formula & space group & system & functional & result \\
\hline
Sn5Ni5Ta4 & I-4 & - & HSE06 & calculated band gap 0.61 eV \\
ThAuCsTe3 & Cmcm & - & r2SCAN+rVV10 & quadrupole coupling size (Th) 643 MHz; highest NQR line (Th) 187 MHz \\
BaGe2As2 & P42mc & temperature: 300, bands: hse06, carriers: electrons, doping: 19 & strained cells' stresses (r2SCAN) & longitudinal modulus, as AMSET was given it 91 GPa \\
Au6Ag5Ge & Immm & - & r2SCAN & colour CIELAB (L*) 88; colour CIELAB (a*) -1; colour CIELAB (b*) 14; colour CIELAB (C*) 14 \\